| formula | symmetry | system | theory | remark | result |
|---|---|---|---|---|---|
| Y2ZnGa2 | P4/mbm | - | r2SCAN meta-GGA | - | reflectance (450 nm) 49 %; reflectance (550 nm) 45 %; reflectance (633 nm) 52 %; reflectance (650 nm) 53 % |
| Mg7Al22O40 | Cm | (001) surface | r2SCAN meta-GGA | may be polar | surface energy 2.85 J/m2 |